With GW (G0W0@PBEsol), we obtain for SrMg2N2 (space group P-3m1) a calculated electronic band gap of 2.81 eV.